First-principles data

HSE06+D3 run on AuPO2 (Pm) finished: unit cell volume (Z = 1) = 61.99 Å³
optPBE-vdW run on hexagonal SrAgSi (#194) finished: unit cell volume (Z = 2) = 154.3 Å³
r2SCAN+D3(BJ)-ATM run on triclinic Na2YAuI5Br (#1) finished: unit cell volume = 363.4 Å³, number of formula units Z = 1
DFT (PBEsol) run on KLiZnTe2 (P3m1) finished: unit cell volume = 142.6 Å³, number of atoms in the cell = 5, volume per atom = 28.52 Å³
r2SCAN+U run on cubic NaCu6ScO8 (#200) finished: unit cell volume (16 atoms) = 164.8 Å³
DFT (PBE) run on monoclinic TiPd3Si3Ge (#6) finished: unit cell volume (8 atoms) = 123.8 Å³, volume per atom = 15.48 Å³
RPBE run on safflorite (cobalt diarsenide) (#58) finished: unit cell volume (Z = 2) = 96.05 Å³
r2SCAN meta-GGA run on CuLuSe2 (P3m1) finished: unit cell volume = 106.2 Å³, number of atoms in the cell = 4
PBE+D4 run on rhombohedral indium(II) selenide finished: unit cell volume (hexagonal axes) = 352.6 Å³, number of formula units Z = 6
DFT (PBE) run on HfGeO4 (I41/a) finished: unit cell volume = 256.0 Å³, number of formula units Z = 4, volume per atom = 10.67 Å³
r2SCAN+rVV10 run on monoclinic TlAgHgSe3 (#8) finished: unit cell volume (Z = 2) = 345.8 Å³
RPBE run on trigonal FeRhNi2 (#156) finished: unit cell volume (Z = 1) = 50.10 Å³